At the r2SCAN+rVV10 level, orthorhombic Ba₂AlBiSb [#59] shows a net spin moment (with spin-orbit coupling) of 0.52 μB per formula unit.

At the DFT (r2SCAN) level, Ba4Ir [Fdd2] shows a net spin moment (with spin-orbit coupling) of 0.69 μB per formula unit.

According to DFT (r2SCAN), triclinic Cs₂PaNp₃O₁₂ [#2] has a net spin moment (with spin-orbit coupling) of 1.85 μB per formula unit.

According to DFT (r2SCAN), orthorhombic Ce₃ReN₆ [#36] has a net spin moment (with spin-orbit coupling) of 0.96 μB per formula unit.

According to DFT (r2SCAN), tetragonal La₆Co₁₃Sn [#140] has a net spin moment (with spin-orbit coupling) of 20.81 μB per formula unit.

According to DFT (r2SCAN), tetragonal TiWNi₁₄ [#123] has a net spin moment (with spin-orbit coupling) of 4.83 μB per formula unit.

According to DFT (r2SCAN), trigonal K₃AcPu₂O₉ [#156] has a net spin moment (with spin-orbit coupling) of 1.87 μB per formula unit.

According to r2SCAN+rVV10, rhombohedral La₈PtP₃Te₄ [#166] has a net spin moment (with spin-orbit coupling) of 1.78 μB per formula unit.